DFT results

Formula & Space group & Functional & Result \\
\hline
B2 ScPt & Pm-3m & PET-OMat (a learned potential that was trained on PBE), at its own relaxed structure and not DFT's & unit cell volume 36.16 Å³; number of formula units Z 1 \\
Ba$_{2}$CdS$_{3}$ & Pnma & r2SCAN+rVV10 & unit cell volume (Z = 4) 674.0 Å³ \\